| compound | space group | functional | remark | result |
|---|---|---|---|---|
| Cs2SnPbCl6 | P4/mmm | PBEsol | - | unit-cell volume (Z = 1) 344.7 Å³ |
| BeCd4S5 | I-4 | MACE-MPA-0 (machine-learned potential) | - | cell volume (20 atoms) 463.6 Å³; volume per atom 23.18 Å³ |
| D022 Al3V | - | PBE0 | - | unit cell volume 114.6 Å³; number of formula units Z 2 |
| Au6Y | R-3 | r2SCAN | - | conventional cell volume (hexagonal axes) 393.3 Å³; number of atoms in the cell 21 |
| TiNbO4 | Cmmm | CHGNet 0.3.0 (machine-learned potential) | - | cell volume 138.0 Å³; number of formula units Z 2 |
| GeS5Sc5 | C2/m | r2SCAN | - | unit cell volume (Z = 2) 436.5 Å³ |
| Au2CaSn2Y | P-3m1 | HSE06 | - | conventional cell volume 145.7 Å³; number of formula units Z 1; volume per atom 24.28 Å³ |
| InN2Sc | R-3m | LAK | - | unit-cell volume (hexagonal axes) 148.0 Å³; number of formula units Z 3; volume per atom 12.34 Å³ |
| CuNbO3 | C2/m | PBEsol | - | conventional cell volume 553.0 Å³; number of atoms in the cell 40 |
| Fe2P | P-62m | r2SCAN+rVV10 | - | unit cell volume (9 atoms) 97.83 Å³ |
| In2Na2O6Pb | C2/m | r2SCAN | - | cell volume (Z = 2) 306.7 Å³; volume per atom 13.94 Å³ |
| TaSF2 | P4/mmm | PET-MAD-S 1.6 (machine-learned potential) | - | cell volume V (Z = 1) 77.29 Å³ |
| As2Li4Lu | R-3m | r2SCAN+rVV10 | - | unit cell volume (hexagonal axes, 21 atoms) 339.8 Å³ |
| In2MgPo4 | R-3m | r2SCAN+rVV10 | - | unit cell volume (hexagonal axes, 21 atoms) 776.6 Å³; volume per atom 36.98 Å³ |
| tetragonal CHN | I4mm | rVV10 | doubtful: two programs disagree under rVV10 | cell volume V 74.42 Å³; number of formula units Z 2 |
| AsGaIn3N2Sb | Cm | r2SCAN | - | volume of the conventional unit cell 338.7 Å³; number of atoms in the cell 16; volume per atom 21.17 Å³ |
| Hf3N4 | C2/m | r2SCAN | - | volume of the conventional unit cell 183.8 Å³; number of atoms in the cell 14; volume per atom 13.13 Å³ |
| CdPb3Se4 | Pm-3m | PET-OMAD-S (machine-learned potential) | - | cell volume V 216.1 Å³; number of formula units Z 1 |
| SrMg2CO | P3m1 | PBEsol | - | unit cell volume 77.39 Å³; number of atoms in the cell 5 |
| Ag7PbCr8Zr8S32 | Fmm2 | r2SCAN | - | volume of the conventional unit cell (Z = 4) 4679 Å³ |
| BaCu2MgP2 | P-3m1 | PBEsol | - | conventional cell volume 108.9 Å³; number of formula units Z 1 |
| Ag3AuCa4P4 | Imm2 | mBEEF | - | unit cell volume (24 atoms) 508.3 Å³ |
| Mg5Se6Zn | R3 | PBE | - | volume of the conventional unit cell (hexagonal axes, Z = 3) 949.1 Å³ |
| O8Sr3V2 | R-3m | r2SCAN+U | - | volume of the unit cell (hexagonal axes) 548.7 Å³; number of formula units Z 3; volume per atom 14.07 Å³ |